Cd(0001) on a Nb5N6(0001) substrate by r2SCAN+rVV10 => W_sep 1.61 J/m2, shortest nearest-neighbor distance across the interface 2.91 Å, contact potential difference Φ(Cd) − Φ(Nb5N6) 0.333 eV
P63/mmc Co(10-10) on P63/mmc NiSb(10-10) by r2SCAN+rVV10 => W_sep 2.72 J/m2, shortest nearest-neighbor distance across the interface 2.52 Å, contact potential difference Φ(Co) − Φ(NiSb) 0.0858 eV
Fm-3m SnTe(110) on F-43m GaSb(110) by r2SCAN+rVV10 => W_sep 0.81 J/m2, shortest nearest-neighbor distance across the interface 2.74 Å, interfacial dipole -0.08 eV
MnPd(001) on a TiAlN2(001) [rock salt (100)] substrate by r2SCAN+rVV10 => W_sep 2.97 J/m2, shortest nearest-neighbor distance across the interface 2.09 Å, contact potential difference Φ(MnPd) − Φ(TiAlN2) 2.66 eV
Zn(0001) on a V2O5(001) substrate by r2SCAN+rVV10 (remark: this method failed a lab check: work of separation) => W_sep 0.96 J/m2
P-3m1 PdTe2(0001) on P63/mmc Na3Sb(0001) by r2SCAN+rVV10 (remark: this method failed a lab check: work of separation) => W_sep 0.55 J/m2
MgSb2O6(100) on a cubic GaN(100) substrate, lattice match 2 by r2SCAN+rVV10 => W_sep 3.46 J/m2, shortest nearest-neighbor distance across the interface 1.88 Å, interfacial dipole -0.761 eV
MoB(001) on a SnF3(100) substrate by r2SCAN+rVV10 (remark: this method failed a lab check: work of separation) => W_sep 0.434 J/m2
CuAlSe2(101) on an YOF(0001) substrate by r2SCAN+rVV10 => W_sep 0.51 J/m2, shortest nearest-neighbor distance across the interface 1.73 Å, interfacial dipole 1.61 eV
cubic C(100) on a Ba2ZrS4(001) substrate by r2SCAN+rVV10 => W_sep 0.78 J/m2, shortest nearest-neighbor distance across the interface 1.85 Å, interfacial dipole 2.34 eV
Fe3Al2Si4(021) on an In(001) substrate by r2SCAN+rVV10 => W_sep 1.84 J/m2, shortest nearest-neighbor distance across the interface 2.55 Å, contact potential difference Φ(Fe3Al2Si4) − Φ(In) 0.50 eV
WSi2(001) on an InGaAs2(100) [zincblende (110)] substrate by r2SCAN+rVV10 (remark: this method failed a lab check: work of separation) => W_sep 1.49 J/m2
I4/mmm Hf3Te2(001) on Fm-3m Pd(100) by r2SCAN+rVV10 => W_sep 1.74 J/m2, shortest nearest-neighbor distance across the interface 2.51 Å, contact potential difference Φ(Hf3Te2) − Φ(Pd) -1.07 eV
SrZnO2(100) on an Al4SiC4(10-10) substrate by r2SCAN+rVV10 => W_sep 1.86 J/m2, shortest nearest-neighbor distance across the interface 1.73 Å, interfacial dipole -0.67 eV
ScPt3(100) on a TiSi2(010) [Cmcm] substrate by r2SCAN+rVV10 => W_sep 4.39 J/m2, shortest nearest-neighbor distance across the interface 2.44 Å, contact potential difference Φ(ScPt3) − Φ(TiSi2) 1.58 eV
BeO(10-10) on a VS4(11-1) substrate by r2SCAN+rVV10 => W_sep 0.317 J/m2, shortest nearest-neighbor distance across the interface 2.55 Å, interfacial dipole 0.281 eV